We ran DFT-r2SCAN on Mg3Pd4 (space group R-3) and found that its hyperbolic bandwidth is 0.00 eV and its ⟨ε2^inter⟩ (800–2500 nm) is 37.